Crystal  Space group  Method  Remark  Ratio of bulk modulus to shear modulus  Longitudinal speed of sound [km s⁻¹]  Shear sound velocity [km s⁻¹]  Average sound speed v_avg [km s⁻¹]  T_Debye [K]  Amorphous limit of the lattice thermal conductivity [W/m·K]  measured
Mg3Ta6O11  P-3m1, No. 164  DFT-r2SCAN  -  2.02  6.01  3.28  3.66  479  1.3  -
Ba2Au4Zn3Ge  P-4m2, No. 115  DFT-r2SCAN  metallic, and in good metals electrons carry most of the heat  3.54  3.11  1.41  1.59  167  0.41  -
LiTaO3  R-3c  DFT-r2SCAN  -  1.48  6.52  3.89  4.30  583  1.6  LiTaO3 (R3c): longitudinal speed of sound 6.19 km/s; LiTaO3 (trigonal, R3c): transverse speed of sound 3.514 km/s (298 K, Hill average of single-crystal elastic constants), Debye temperature 527.6 K (298 K, from elastic constants, Hill average of single-crystal elastic constants)
LaMnRuSi2  I-4m2  DFT-r2SCAN  metallic, and in good metals electrons carry most of the heat  1.54  5.84  3.44  3.82  436  1.0  -
BaCaFe4O8  P-31m, No. 162  r2SCAN+U  -  2.50  5.95  3.04  3.40  421  1.2  -
C20H16Cl2N4O8Pt  P-1  r2SCAN+rVV10  -  2.68  3.43  1.71  1.92  266  0.82  -
PrMgSi2  I41/amd, No. 141  DFT-r2SCAN  metallic, and in good metals electrons carry most of the heat  1.35  5.93  3.62  4.00  431  0.96  -
CaY5Te6  C2/m  r2SCAN+rVV10  metallic, and in good metals electrons carry most of the heat  2.23  4.15  2.19  2.45  237  0.50  -
BaAu4In2Bi  R-3m  DFT-r2SCAN  metallic, and in good metals electrons carry most of the heat  3.91  2.76  1.20  1.36  138  0.33  -
Hf6C5O  C2/m, No. 12  DFT-r2SCAN  metallic, and in good metals electrons carry most of the heat  1.27  6.23  3.86  4.26  548  1.5  -
Ba5Sr12Ca  Cmmm, No. 65  DFT-r2SCAN  metallic, and in good metals electrons carry most of the heat  1.73  2.66  1.52  1.69  130  0.21  -
K3SrCe2S6  C2/m  r2SCAN+rVV10  -  1.65  4.72  2.73  3.03  298  0.62  -
TiTaGaN  P-6m2  DFT-r2SCAN  metallic, and in good metals electrons carry most of the heat  1.84  5.91  3.32  3.69  464  1.2  -
Zr2Pt3Al5  Cmc21, No. 36  DFT-r2SCAN  metallic, and in good metals electrons carry most of the heat  2.31  5.16  2.70  3.03  351  0.89  -
Ta3PdCu  I4mm, No. 107  DFT-r2SCAN  metallic, and in good metals electrons carry most of the heat  2.67  4.60  2.30  2.58  304  0.80  -
C7H5BrN2  P21/c, No. 14  r2SCAN+rVV10  -  2.19  3.00  1.60  1.78  240  0.70  -